DFT results

[r²SCAN+rVV10] BaInAlTe4 in No. 125, neutral Ba-site vacancy, at the Ba-rich extreme: change in total magnetization = 0.0 Bohr magnetons